First-principles data

Ga3InP3Sb in P3m1, biaxially strained by -1.6% in the (11-20) plane | LDA | calculated band-gap energy 0.00 eV